First-principles data

Calculations on PuCrMgO6 (P21/c) with r2SCAN yield an energy above the ground-state hull of 191 meV per atom, a cohesive energy of 5.35 eV/atom, a calculated density of 6.45 g/cc and an E_form (SOC) of -2.550 eV/atom.